Computed values

Task: estimate the r2SCAN+rVV10 result for NaHg₂F₈ (C2/m).
Answer: energy of formation -1.52 eV/atom

Task: estimate the r2SCAN+rVV10 with HSE06 band edges result for a tellurium-for-arsenic substitution (TeAs) in LaAs₂ (P2₁/c) (4e site at (0.46, 0.15, 0.67), most favorable growth conditions for the defect).
Answer: formation energy with Fermi level in mid gap 0.80 eV

Task: estimate the DFT (r2SCAN) result for La4RuZn (F-43m).
Answer: interband ε2 (3 eV) 13 and interband ε2 (5 eV) 5.7

Q: What does r2SCAN+U give for ZnIn2CrO6 (P1) (at 600 K)?
A: The lattice thermal conductivity within one 100 nm grain (a) is 2.2 W/(m K), the lattice thermal conductivity within one 100 nm grain (b) is 2.2 W/(m K) and the lattice thermal conductivity within one 100 nm grain (c) is 2.2 W/(m K).

Task: estimate the r2SCAN and HSE06 result for Li₈TaO₆ (P1̄).
Answer: static permittivity 12.4

Task: estimate the r2SCAN+rVV10 result for C4H8F2O6Pb2S2 (C2/c).
Answer: calculated least direct gap 5.01 eV and calculated band gap with spin-orbit coupling 4.40 eV

Task: estimate the r2SCAN + spin-orbit coupling result for Mg₂Sc₃VS₈ (R3̄m).
Answer: magnetic anisotropy energy 0.0051 meV per magnetic atom

Task: estimate the r2SCAN+U result for SrPuIrO6 (P-31c).
Answer: electrons per atom (filled shells, Pu 6d) 1.4, band centre from the valence band top (filled shells, Pu 6d) -4.37 eV, electrons per atom (filled shells, Pu 5f) 4.7, band centre from the valence band top (filled shells, Pu 5f) -2.14 eV, electrons per atom (filled shells, Ir 5d) 6.3 and band centre from the valence band top (filled shells, Ir 5d) -4.56 eV

Task: estimate the DFT (r2SCAN) result for La₂RhPd₃Ga₄ (P4̄m2).
Answer: shear modulus 25.2 GPa, Young's modulus 70.3 GPa, Poisson ratio 0.40, density 8.42 g/cm³, hydrostatic bulk modulus 112 GPa and universal anisotropy index 1.0

Task: estimate the r2SCAN+rVV10 result for Bi3ScSe6 (P21/m).
Answer: bulk over shear modulus 3.78, longitudinal sound speed 2.80 km/s, transverse sound speed 1.24 km/s, mean sound speed 1.40 km/s, Debye temperature 138 K and minimum lattice thermal conductivity 0.32 W/(m K)

Task: estimate the DFT (r2SCAN) result for Ga₂AlP₂Sb (Imm2).
Answer: energy of formation -0.41 eV/atom

Task: estimate the LDA (VWN) result for SrSbAsO₆ (P312).
Answer: calculated band gap 3.15 eV

Q: What does DFT (PBEsol) give for Ca2SnO4 (Pbam)?
A: The lowest optical phonon at the zone centre (negative if imaginary) is 103.9 cm⁻¹, the mean electronic relative permittivity is 4.012 and the long-wavelength refractive index (mean over directions) is 2.003.

Task: estimate the r2SCAN+U result for Mo₃O₄ (I4₁/amd).
Answer: largest altermagnetic splitting 0.31 eV and mean altermagnetic splitting 0.051 eV

Q: What does r2SCAN+rVV10 give for Ti2NbCo8Al (Fmmm) (+1% biaxial strain in the (001) plane)?
A: The density of states within about 0.4 eV of the Fermi level is 0.890 states/eV per atom.

Q: What does r2SCAN + spin-orbit coupling give for CuGaSnSe₄ (I4̄) (remark: The undoped crystal's own electrons and holes change the coefficient by 10 μV/K or more up to 10¹⁹ per cm³ at 900 K, and the second set's often at heavier doping and lower temperature too. Those values hang on the gap, and on giving electrons and holes the same relaxation time. r2SCAN usually makes a gap too narrow. HSE06 gives these bands a gap of 1.31 eV)?
A: The undoped Seebeck coefficient (a, 600 K) is -439 μV/K, the undoped Seebeck coefficient (a, 900 K) is -295 μV/K, the undoped Seebeck coefficient (c, 600 K) is -332 μV/K and the undoped Seebeck coefficient (c, 900 K) is -155 μV/K.

Task: estimate the r2SCAN + spin-orbit coupling result for Ta3S5 (P1) (remark: The undoped crystal's own electrons and holes change the coefficient by 10 μV/K or more up to 10²⁰ per cm³ at 300 K, up to 10²⁰ at 600 K and up to 10²⁰ at 900 K, and the second set's often at heavier doping and lower temperature too. Those values hang on the overlap, and on giving electrons and holes the same relaxation time. r2SCAN can close a real gap. HSE06 gives these bands no gap).
Answer: undoped Seebeck coefficient (third, 300 K) 16 μV/K, undoped Seebeck coefficient (third, 600 K) 13 μV/K and undoped Seebeck coefficient (third, 900 K) 15 μV/K

Task: estimate the r2SCAN+rVV10 result for C₂H₁₄B₂N₂ (P2₁/c).
Answer: energy of formation -0.26 eV/atom

Task: estimate the DFT (r2SCAN) result for a complex of arsenic at a substitutional site and germanium at a substitutional site (AsSi–GeSi) in Si.
Answer: binding energy (positive if they attract) (As_Si(+1) + Ge_Si(0) → As_Si–Ge_Si(+1)) 0.01 eV

Q: What does DFT (r2SCAN) give for NbSn₂ (Fddd)?
A: The absorption of a small sphere in water (400 to 700 nm) is 11 μm²/μm³ and the absorption of a small sphere in water (700 to 1350 nm) is 5.7 μm²/μm³.

Q: What does DFT (PBEsol) give for ordered Cd₀.₂Mg₀.₈S₀.₄Se₀.₆ (R3m)?
A: The lowest optical phonon at the zone centre (negative if imaginary) is 31.80 cm⁻¹.

Q: What does DFT (r2SCAN) give for La2Fe3Ni (R-3m)?
A: The log moment slope with log volume is 0.82 and the hydrostatic bulk modulus is 77.6 GPa.

Task: estimate the r2SCAN+rVV10 result for BaAl₂Se₄ (Cccm).
Answer: electron density of states mass 0.57 m_e, effective density of conduction states at 300 K 1.1e+19 per cm³, distance to the next conduction band 0.67 eV, hole mass 1.1 m_e, hole density of states mass 2.8 m_e and effective density of valence states at 300 K 1.2e+20 per cm³

Q: What does DFT (r2SCAN) give for Mn₅AlSi₄ (P4/mmm) (remark: doubtful)?
A: The spin polarisation near the Fermi level is -7.30 %.

Task: estimate the DFT (r2SCAN) result for LaTiSbO₆ (Pna2₁).
Answer: quadrupole coupling size (Ti) 12.0 MHz, highest NQR line (Ti) 2.31 MHz, field gradient Vzz (Sb) -2.50 ×10²¹ V/m², field gradient's asymmetry (Sb) 0.88, quadrupole coupling size (Sb) 32.9 MHz and highest NQR line (Sb) 8.87 MHz

Task: estimate the r2SCAN with HSE06 band edges result for a bismuth-for-zinc substitution (BiZn) in ZnInGaO₄ (R3m) (remark: further charges may be stable).
Answer: unpaired electrons (charge +3) 0.00, unpaired electrons (charge +2) 1 and unpaired electrons (charge +1) 0.00

Q: What does r2SCAN+U give for AlMo₃₁O₄₈ (R3)?
A: The shear modulus is 62 GPa and the Young's modulus is 168 GPa.

Task: estimate the DFT (PBEsol) result for ordered CdS₀.₂₅Se₀.₂₅Te₀.₅ (R3m) (biaxial ε∥ = +1%, (0001) plane).
Answer: lowest optical phonon at the zone centre (negative if imaginary) 23.97 cm⁻¹

Task: estimate the r2SCAN+rVV10 result for cubic gallium phosphide (111)B/trigonal praseodymium oxysulfide (0001).
Answer: work of separation 1.06 J/m², shortest distance across 1.82 Å and interface dipole 0.60 eV

Task: estimate the DFT (r2SCAN) result for the (001) Gd₁₁Y₅O₂₄ surface (C2) (GdO₃ termination above 2 Gd, from the bulk band edges).
Answer: surface electron affinity 0.69 eV

Q: What does PBEsol+DMFT give for ordered Zr₁.₅Ti₀.₅CGa (P3m1)?
A: The largest lasting moment of a d shell in the paramagnet is 0.081 μB, the largest instantaneous moment of a d shell is 1.538 μB and the mass enhancement of the quasiparticles is 1.031.

Task: estimate the DFT (r2SCAN) result for Sr₃Pd₄As₄ (Pmmm).
Answer: plasma frequency 3.23 eV, rms Fermi velocity 5.49 ×10⁵ m/s, resistivity times mean free path 27.2 ×10⁻¹⁶ Ω m², lowest plasma frequency 2.69 eV, highest plasma frequency 3.87 eV and resistivity times mean free path along best axis 19.8 ×10⁻¹⁶ Ω m²